Simulation summary

Q: What does PET-OMat-S (machine-learned potential) give for YScSe2 [R3m]?
A: The unit-cell volume (hexagonal axes) is 269.5 Å³ and the number of formula units Z is 3.